Computed values

Compound & Symmetry & Method & Specific heat c at T = 300 K [J/(g K)] \\
\hline
2H-WS2 & P6_3/mmc & r2SCAN+rVV10 & 0.255 \\